Computed values

LiAuCl2 in No. 166 / r²SCANh / theoretical least direct gap: 4.44 eV / density: 5.31 g/cm³
wurtzite BP in No. 186, +2% strain applied along the [0001] axis / PET-OMat-S (machine-learned potential) / energy relative to the unstrained cell: 6.053 meV/atom / uniaxial stress, positive in tension: 8.074 GPa
CdAl2Te4 in No. 121 / DFT-HSE06 / theoretical least direct gap: 2.14 eV
Ra2FePdO6 in No. 13 / r²SCAN+U / largest atomic moment: 3.24 μB / magnetisation: 0.00 T / lead of parallel spins over the best other order: -84 meV per magnetic atom
BaHgI2 in No. 225 / r²SCAN+rVV10 / net moment: 0.00 μB/atom
B3 ZnO / r²SCAN+rVV10 / theoretical smallest direct gap: 1.075 eV; vs lab value: band gap 3.27 eV (zinc blende)
VZn3 in No. 123, double counting: fixed, kelvin: 600 / PBEsol+DMFT at 600 K with a fixed double counting, paramagnetic / paramagnet's gap by DMFT: 0.0 eV / mass enhancement by DMFT: 1.8 / electronic heat capacity coefficient γ by DMFT, per formula unit: 8.2 mJ/(mol K²) / paramagnet's largest lasting local moment along one axis by DMFT: 0.9 μB / largest instantaneous local moment along one axis by DMFT: 2.24 μB
ScAlN2 in No. 33 / DFT-PBEsol / static permittivity: 13.7
CsHfIO6 in No. 91 / r²SCAN, of the electrons alone, at long wavelengths / birefringence: 0.019 / refractive index: 1.932
LaCoGe in No. 129, non-spin-polarized / DFT-PBE / density: 7.20 g/cm³ / cohesive energy: 4.92 eV/atom / states at Fermi level: 0.93 per eV per atom
Ti3Ta3Al2 in No. 155 / DFT-PBEsol (remark: doubtful) / resistivity from phonons at 300 K (in the basal plane): 137.8 μΩ cm / resistivity from phonons at 300 K (along c): 125.7 μΩ cm / electron-phonon coupling constant λ: 1.488 / electrons' mean free path at 300 K: 0.796 nm
TiWRuIr in No. 99, at the lattice parameters of TiWRuCu / r²SCAN+SOC / density of states within about 0.2 eV of the Fermi level: 1.003 states/eV per atom / mean Fermi velocity: 2.681 10⁵ m/s
LiAu2Sn in No. 59 / r²SCAN with the coupling to phonons / Sommerfeld coefficient γ in r2SCAN: 3.44 mJ/(mol K²)
TaV in No. 221 / DFT-PBEsol / volume: 15.4 Å³/atom
AuBi3 in No. 123, at a pressure of 2 GPa / DFT-PBEsol / theoretical band gap: 0.00 eV
CsNaCd3O4 in No. 8 / DFT-HSE06 / net moment: 0.00 μB/atom
rhombohedral KIO3 in R3m / r²SCAN+rVV10 / theoretical band gap: 2.76 eV; vs lab value: KIO3 (P1): optical gap 4.02 eV (single crystal, 298 K, optical absorption edge)
Li2NiGe in No. 216, wavelength: 633, thickness: 10 / DFT-PBEsol / chroma C*: 21 / share of sunlight that a flat surface absorbs: 32 % / transmittance of daylight through a film 10 nm thick: 52 % / width of the hyperbolic range of photon energy: 0.00 eV / contrast of the reflectance between polarisations at 633 nm: 0 points / mean absorption of a small sphere in water from 400 to 700 nm: 35.0 μm² per μm³
AlBN2 in No. 160, (0001) biaxial strain, ε = -0.8% / SevenNet-0 (machine-learned potential) / energy relative to the unstrained cell: 1.717 meV/atom / mean in-plane stress, positive in tension: -4.278 GPa
TlHS in No. 36 / vdW-DF-cx / volume: 21.2 Å³/atom
FeRu in No. 123, -1% strain applied along the [100] axis / DFT-PBEsol (remark: doubtful) / lowest optical phonon at the zone centre (negative if imaginary): 165.7 cm⁻¹
InSn3Ge4 in No. 215 / DFT-r2SCAN / volume: 28.8 Å³/atom
BN in No. 187, (0001) biaxial strain, ε = -4.5% / optB88-vdW / mean electron mass: 0.73 m_e
LiBiO2 in No. 164 / r²SCAN+rVV10 / barrier to sliding: 41.32 meV/Å² / barrier to sliding, at the harder gap if there are two: 41.32 meV/Å²